Ga3AlN3P (Cm, No. 8) by r²SCAN+rVV10 => cell volume (Z = 2) 208.4 Å³
silicon (C2/m, No. 12) by SCC-DFTB (tight binding) => cell volume (16 atoms) 339.5 Å³
nickel cobalt manganese selenide NiCoMnSe3 (P2_1/m, No. 11) by r²SCAN+rVV10 => cell volume (Z = 2) 228.2 Å³
sodium niobium oxide Na3Nb2O4 (P-3m1, No. 164) by r²SCAN+rVV10 => cell volume 112.0 Å³, number of atoms in the cell 9
marshite (copper(I) iodide) by PBEsol => cell volume (Z = 4) 209.9 Å³, volume per atom 26.23 Å³
intermetallic CaRhCu4 (F-43m, No. 216) by r2SCAN => cell volume 337.9 Å³, number of atoms in the cell 24
francium sodium rhodium fluoride Fr2NaRh3F12 (R-3m, No. 166) by r2SCAN => cell volume (hexagonal axes) 902.3 Å³, number of atoms in the cell 54
InSbTe3 (Amm2, No. 38) by LDA => cell volume 631.7 Å³, number of atoms in the cell 20, volume per atom 31.59 Å³
BaAuInS3 (Cmcm) by r²SCAN+rVV10 => cell volume 600.0 Å³, number of formula units Z 4, volume per atom 25.00 Å³
Co3Cr3Sb2O16 (P1, No. 1) by r²SCAN+U => cell volume (Z = 1) 257.3 Å³
PbUF7 (P-1) by r²SCAN+rVV10 => cell volume (18 atoms) 260.3 Å³
Rb2PuO2Cl4 (C2/m) by r²SCAN+rVV10 => cell volume 461.5 Å³, number of formula units Z 2
cesium tantalum bromide Cs2TaBr6 (Fm-3m, No. 225) by LDA => cell volume (Z = 4) 1090 Å³, volume per atom 30.27 Å³
lanthanum niobium oxide LaNb3O9 (C2/m, No. 12) by PBEsol => cell volume 623.0 Å³, number of formula units Z 4
intermetallic Mg2Ag3Al (Cmcm, No. 63) by r2SCAN => cell volume 423.6 Å³, number of atoms in the cell 24
barium vanadium fluoride Ba2V3F12 (R3, No. 146) by r2SCAN => cell volume (hexagonal axes, Z = 3) 797.1 Å³, volume per atom 15.63 Å³
intermetallic NiTi2 (Fm-3m, No. 225) by PBEsol => cell volume (Z = 4) 192.4 Å³
EuCuO2 (R-3m) by PBE => cell volume (hexagonal axes, 12 atoms) 202.0 Å³
intermetallic AlScGa (P6_3/mmc, No. 194) by HSE06 => cell volume (6 atoms) 108.4 Å³
Ca6Zr7Tc(BO3)14 (R-3, No. 148) by r2SCAN => cell volume (hexagonal axes, Z = 3) 2348 Å³
magnesium zinc telluride MgZn3Te4 (P3m1, No. 156) by r2SCAN => cell volume 238.6 Å³, number of formula units Z 1
intermetallic HfCoGa5 (P4/mmm, No. 123) by r2SCAN => cell volume 109.6 Å³, number of formula units Z 1
delta1-molybdenum mononitride by WC => cell volume (Z = 1) 20.07 Å³
SrCa(O2)2 (C2, No. 5) by r2SCAN => cell volume 161.5 Å³, number of formula units Z 2, volume per atom 13.46 Å³
Sc2Pt5Ga (Pbam) by r2SCAN => cell volume (Z = 2) 253.1 Å³
L12 Co3Pt by HSEsol => cell volume 48.67 Å³, number of atoms in the cell 4
Cs2CdZnSc2Se3S3 (Amm2) by r2SCAN => cell volume (24 atoms) 662.9 Å³
barium zinc oxide BaZn2O3 (Cmc2_1, No. 36) by r2SCAN => cell volume 357.4 Å³, number of formula units Z 4
B19 VPt (Pmma, No. 51) by PBEsol => cell volume (Z = 2) 55.10 Å³
GeSb2Se2Te2 (R3m) by rev-vdW-DF2 => cell volume (hexagonal axes, Z = 3) 598.1 Å³, volume per atom 28.48 Å³
barium calcium fluoride BaCaF4 (I4_1/amd, No. 141) by r2SCAN => cell volume 395.4 Å³, number of formula units Z 4
lithium copper arsenide Li2CuAs (F-43m, No. 216) by r2SCAN => cell volume 209.1 Å³, number of formula units Z 4, volume per atom 13.07 Å³